Computed values

DFT-HSE06 run on scheelite ZrGeO4 finished: cell volume V = 249.4 Å³, number of atoms in the cell = 24
DFT-PBEsol run on MnNi2 (space group C2/m) finished: cell volume V (12 atoms) = 132.2 Å³, volume per atom = 11.01 Å³
MACE-MPA-0+D3(BJ) (machine-learned potential) run on tetragonal BiOCl finished: cell volume V = 111.5 Å³, number of atoms in the cell = 6
DFT-r2SCAN run on CsSi (space group Cmcm) finished: cell volume V = 306.3 Å³, number of atoms in the cell = 8
HISS+SOC run on Pb3Hg2ZnS6 (space group P3m1) finished: cell volume V = 344.2 Å³, number of formula units Z = 1, volume per atom = 28.68 Å³
r2SCAN+rVV10 run on CuPuBr5 (space group C2/c) finished: cell volume V = 925.1 Å³, number of atoms in the cell = 28
DFT-PBEsol run on KLaTi2O6 (space group I-42m) finished: cell volume V = 234.6 Å³, number of formula units Z = 2
DFT-PBEsol run on SrInGa (space group Pnma) finished: cell volume V = 309.6 Å³, number of atoms in the cell = 12
optB88-vdW run on PbHg2ZnTe4 (space group Pmm2) finished: cell volume V (Z = 1) = 303.8 Å³
DFT-r2SCAN run on BeB12C2 (space group R-3m) finished: cell volume V (hexagonal axes) = 333.9 Å³, number of atoms in the cell = 45
DFT-r2SCAN run on θ-Ni2Si (space group P63/mmc) finished: cell volume V = 63.90 Å³, number of atoms in the cell = 6
MACE-MPA-0 (machine-learned potential) run on Bi4O4TeS (space group Cmmm) finished: cell volume V (20 atoms) = 384.5 Å³
DFT-r2SCAN run on CoPt3Ni2V3 (space group Imm2) finished: cell volume V = 243.2 Å³, number of formula units Z = 2
LAK run on AgBiP2S6 (space group P-1) finished: cell volume V = 476.8 Å³, number of formula units Z = 2, volume per atom = 23.84 Å³
MACE-MPA-0 (machine-learned potential) run on Ag2Bi2SeTe3 (space group C2/m) finished: cell volume V = 468.3 Å³, number of formula units Z = 2, volume per atom = 29.27 Å³
DFT (LDA) run on TiSnSSe3 (space group Cm) finished: cell volume V (12 atoms) = 269.8 Å³
DFT (LDA) run on CsBi3Se5 (space group Pnma) finished: cell volume V = 1106 Å³, number of formula units Z = 4, volume per atom = 30.73 Å³
r2SCAN+rVV10 run on RbIn8 (space group I4/mmm) finished: cell volume V = 512.8 Å³, number of atoms in the cell = 18, volume per atom = 28.49 Å³
r2SCAN+D3(BJ)-ATM run on ScIn2N3 (space group P-3m1) finished: cell volume V (6 atoms) = 72.64 Å³
DFT-PBE run on Y3Cr3Co5Sn4 (space group P63mc) finished: cell volume V = 533.1 Å³, number of atoms in the cell = 30
AM05 run on Y2ScAlO6 (space group P-6m2) finished: cell volume V (Z = 1) = 126.0 Å³, volume per atom = 12.60 Å³
MACE-MPA-0 (machine-learned potential) run on Hf2PbSiO8 (space group I-4m2) finished: cell volume V = 302.1 Å³, number of formula units Z = 2, volume per atom = 12.59 Å³
DFT (LDA) run on MnMg2In (space group Fm-3m) finished: cell volume V (16 atoms) = 306.2 Å³
DFT-PBEsol run on Ta3CrAl2C2 (space group P3m1) finished: cell volume V = 106.8 Å³, number of atoms in the cell = 8, volume per atom = 13.35 Å³